Simulation summary

Crystal	Symmetry	System	Method	Perpendicular strain ε_⊥ along the (110) normal [%]
YScAu₂Cd₂	#123	-3% (110) biaxial strain	r2SCAN meta-GGA	2.276